DFT results

* triclinic Mo3S7 (P-1, no. 2): r²SCAN+rVV10 mass per unit volume 4.40 g/cm3, decomposition energy (negative if stable) 17 meV per atom, crystal binding energy relative to isolated atoms 4.83 eV per atom
* monoclinic Cs3TlU2Se6 (C2/m, no. 12): r²SCAN+rVV10 Cs 5p PDOS per atom integrated over occupied states 6.0, centroid of the occupied Cs 5p PDOS (E_VBM = 0) -9.13 eV, Tl 6s PDOS per atom integrated over occupied states 1.9, centroid of the occupied Tl 6s PDOS (E_VBM = 0) -4.53 eV, Tl 6p PDOS per atom integrated over occupied states 1.0, U 6d PDOS per atom integrated over occupied states 2.3
* tetragonal HfS (I4_1md, no. 109): r²SCAN shifted to the HSE06 gap refractive index extrapolated to infinite wavelength 5.20, ε∞ 27.0, refractive index at a wavelength of 589 nm 3.44, double refraction at long wavelengths 0.958, double refraction for 589 nm light 0.388, threshold energy for direct absorption of 1 per micrometer 0.44 eV
* Ba3Zn2Ga (C2/c), (131) surface: r2SCAN surface energy γ 0.51 J/m2
* Ti2Ga3 (P4/m): r2SCAN one-dimensional rms displacement of Ti atoms at 0 K 0.041 Å, one-dimensional rms displacement of Ga atoms at 0 K 0.041 Å
* tetragonal Ti3MnRu2 (P4/mmm, no. 123): r2SCAN mean imaginary part of the interband dielectric function from 800 to 2500 nm 39
* BaPdO3 (P63mc), holes: HSE06 + SOC S at carrier concentration 1e+18 cm⁻³ and T = 900 K 841 μV K⁻¹, S at carrier concentration 1e+19 cm⁻³ and T = 900 K 642 μV K⁻¹, S at carrier concentration 1e+20 cm⁻³ and T = 900 K 444 μV K⁻¹, S at carrier concentration 1e+21 cm⁻³ and T = 900 K 244 μV K⁻¹
* rhombohedral ScRh3Si7 (R-3c, no. 167), (0001) surface, Sc termination above 3 Si: r2SCAN work function 4.04 eV
* La(SeH)2Cl (P21/m): r²SCAN shifted to the HSE06 gap refractive index extrapolated to infinite wavelength 2.14, ε∞ 4.59, refractive index at a wavelength of 589 nm 2.23, double refraction at long wavelengths 0.026, double refraction for 589 nm light 0.047, Abbe coefficient 17
* orthorhombic MnPt2Zn2 (Cmmm, no. 65): r2SCAN unsigned on-site spin magnetic moment (Mn, w/ SOC) 4.01 Bohr magnetons
* RbPbPdF6 (Imma): r2SCAN magnetic moment 0.00 μ_B/atom
* Li2TaNbO6 (R3), at 300 K: r2SCAN lattice thermal conductivity κL 4.9 W/m-K, κL (isotopically pure) 4.9 W/m-K, κph with boundary scattering for 100 nm grains 3.8 W/m-K, lattice component of thermal diffusivity 1.7 mm²/s, heat capacity at constant volume (Cv) 2.97 MJ/(m³ K), anharmonic phonon line width in % of frequency (heat-capacity-weighted average) 2.8
* tetragonal CaCoGa6 (P4/mmm, no. 123): PBEsol near-Fermi-level density of states (DOS, window half-width ≈ 0.2 eV) 0.388 states/eV per atom
* triclinic C11H14ClN3O2S (P-1, no. 2): r²SCAN+rVV10 bulk-to-shear modulus ratio 2.29, longitudinal acoustic velocity 3.67 km s⁻¹, transverse wave speed cT 1.93 km s⁻¹, average sound velocity 2.15 km s⁻¹, θD 301 K, κL,min 0.92 W/m-K
* rhombohedral KPrO2 (R-3m, no. 166), n-type carriers: HSE06 S at carrier concentration 1e+18 cm⁻³ and T = 300 K -548 μV K⁻¹, S at carrier concentration 1e+19 cm⁻³ and T = 300 K -351 μV K⁻¹, S at carrier concentration 1e+20 cm⁻³ and T = 300 K -166 μV K⁻¹, S at carrier concentration 1e+21 cm⁻³ and T = 300 K -46 μV K⁻¹
* monoclinic Ag2B2SeS3 (C2, no. 5), n-type carriers: r²SCAN + SOC S at carrier concentration 1e+18 cm⁻³ and T = 300 K -371 μV K⁻¹, S at carrier concentration 1e+19 cm⁻³ and T = 300 K -184 μV K⁻¹, S at carrier concentration 1e+20 cm⁻³ and T = 300 K -56 μV K⁻¹
* melt-quenched amorphous Hf0.49Al0.29Zr0.22O1.52N0.23: r²SCAN+rVV10 (remark: a learned potential made the glass) mass density ρm 7.226 g/cm3, Young's modulus of elasticity 152.010 GPa, mean number of nearest neighbours around a cation 5.789, mean bond length ⟨d⟩ 2.054 Å, formation energy E_f -3.287 eV per atom
* InAlTe3 (Cc): PBEsol, with HSE06's band energies mobility of holes along the most favourable axis, computed using full matrix elements 200 cm²/(V s), p-type Seebeck coefficient magnitude predicted by that model for 10¹⁸ carriers/cm³ 380 μV K⁻¹, density of states effective mass m*d of holes from HSE06 bands 0.50 m_0, μ(m*_DOS/m0)^(3/2) for electrons 51 cm²/(V s), p-type weighted mobility μp(md*/m0)^(3/2) 39 cm²/(V s), ambipolar mobility 69.7 cm²/(V s)
* cubic Zr3Ni6Si2 (Im-3m, no. 229): r2SCAN μ_Ni 0.14 Bohr magnetons
* hexagonal Ba3ZnSb2O9 (P6_3/mmc, no. 194), n-type carriers: r²SCAN + SOC S at carrier concentration 1e+18 cm⁻³ and T = 600 K -441 μV K⁻¹, S at carrier concentration 1e+19 cm⁻³ and T = 600 K -249 μV K⁻¹, S at carrier concentration 1e+20 cm⁻³ and T = 600 K -92 μV K⁻¹
* tetragonal Ba2CaAg3Bi4 (P-4m2, no. 115): r²SCAN+rVV10 density of states at the Fermi level 0.13 per eV per atom
* tetragonal TaCo2Ni (I-4m2, no. 119), +1.5% [100]/[001] shear strain: HSE06 magnetic moment 0.63 μ_B/atom
* trigonal Nb2W3Cr4 (P-3m1, no. 164): SevenNet-0 (machine-learned potential) lowest zone-center optical phonon frequency (negative if imaginary) 69.00 cm^-1
* hexagonal Y3AuAl3Ge2 (P-62m, no. 189): r2SCAN Y-site Vzz 1.26 ×10²¹ V/m², Al-site Vzz -0.81 ×10²¹ V/m², EFG asymmetry parameter η at the Al site 0.87, magnitude of CQ(Al) 2.86 MHz, max. NQR freq. (Al) 0.773 MHz
* trigonal Ge3Sn3S4Se2 (P3m1, no. 156): PBEsol mass per unit volume 5.359 g/cm3, average nearest-neighbor distance 2.728 Å, a 3.945 Å, lattice parameter c 19.78 Å, mean Ge-site bond distance (CN = 6) 2.731 Å
* trigonal Pu3SeBr7 (P3m1, no. 156): r²SCAN+rVV10 formation energy from the elements -1.86 eV per atom
* rhombohedral MnWO3 (R-3, no. 148): r²SCAN+U E_above_hull 140 meV per atom, mass per unit volume 8.10 g/cm3
* monoclinic BaNdInO4 (P2_1/c, no. 14): r2SCAN bulk modulus 111 GPa
* orthorhombic RbKPt2O4 (Amm2, no. 38), (010) surface, slab thickness = 9.5 Å: r2SCAN (remark: doubtful) work function 3.62 eV
* monoclinic Rb3GdI6 (C2, no. 5): r²SCAN+rVV10 mean net atomic charge of Rb from Bader analysis 0.83 e, mean net atomic charge of Gd from Bader analysis 1.91 e, mean net atomic charge of I from Bader analysis -0.73 e
* cubic Zn4SeS3 (P-43m, no. 215), neutral Se vacancy, Se-rich conditions: r2SCAN E_f (unrelaxed) 4.55 eV, change in net magnetic moment 0.0 Bohr magnetons
* monoclinic GaAl2Te3 (C2/m, no. 12): r²SCAN+rVV10 single-crystal elastic constant C44 11.4 GPa, single-crystal elastic constant C55 11.7 GPa, single-crystal elastic constant C66 16.2 GPa, single-crystal elastic constant C15 5.9 GPa, single-crystal elastic constant C25 5.4 GPa, single-crystal elastic constant C35 9.1 GPa